[DFT-r2SCAN] Be1 H4 Li2 (P2₁/c, monoclinic): formation energy = -0.36 eV/atom
[DFT-PBEsol] Mg3Zn4O7 (R3m), +1% biaxial strain in the (0001) plane: volume = 12.0 Å³/atom
[DFT-r2SCAN] Pd2 S4 Tl2 U1 (C2/m, monoclinic): volume = 23.4 Å³/atom
[r2SCAN+U] K2UWO6 (I4/mmm): magnetic moment = 0.00 μB/atom
[DFT-r2SCAN] Ge3 Mn1 Ni12 (P4/mmm, tetragonal): plasma frequency = 2.36 eV, rms Fermi velocity = 1.96 ×10⁵ m/s, resistivity times mean free path = 21.5 ×10⁻¹⁶ Ω m², lowest plasma frequency = 1.98 eV, highest plasma frequency = 2.53 eV, resistivity times mean free path along best axis = 19.2 ×10⁻¹⁶ Ω m²
[DFT-r2SCAN] SrIr2Ge2 (I4/mmm): quadrupole coupling size (Ge) = 25.9 MHz, highest NQR line (Ge) = 4.31 MHz
[DFT-HSE06] Mn2 O9 Pa1 Pb3 (P3̄m1, trigonal): sizes of the largest moments within atomic spheres (Mn) = 3.04 μB, sizes of the largest moments within atomic spheres (O) = 0.13 μB
[r2SCAN+rVV10] C₉H₁₀AgNO₂ (P2₁, monoclinic): electrons per atom (filled shells, Ag 4d) = 9.8, band centre from the valence band top (filled shells, Ag 4d) = -2.22 eV, electrons per atom (filled shells, C 2p) = 2.8, band centre from the valence band top (filled shells, C 2p) = -4.98 eV, electrons per atom (filled shells, O 2p) = 4.7, band centre from the valence band top (filled shells, O 2p) = -3.57 eV
[DFT-r2SCAN] iron-hafnium-boron metallic glass (57 at.% Fe, 13 at.% Hf and 30 at.% B) (remark: a learned potential made the glass): density = 8.754 g/cm³, formation energy = -0.085 eV/atom
[WC] As1 Cs1 Na1 Rb1 (P6₃mc, hexagonal) (remark: doubtful: it includes the strain energy of another functional's geometry): formation energy = -0.34 eV/atom
[r2SCAN+rVV10] F13 S1 Sr4 Zn3 (P6̄2m, hexagonal), intermediate pair: net spin moment of the cell = 2 μB, largest spin moment on one atom = 0.587 μB
[r2SCAN+rVV10] K(111) [Im3̄m] on BN(0001) [P6₃/mmc]: shortest distance across = 3.40 Å, interface dipole = 0.665 eV